DFT results

[r2SCAN+rVV10] Th2ReTcAl2 (No. 8): total spin moment per formula unit = 0.00 μB
[r²SCAN] WMoFe2 (R3m): magnetic moment = 1.81 μB per formula unit
[v2-sregTM] Fe4Se3S3 (R32) (remark: another spin order may be lower): net moment = 1.69 μB per formula unit
[MGGAC] CrGa2Bi2 (No. 72) (remark: another spin order may be lower): total magnetic moment = 2.05 μB per formula unit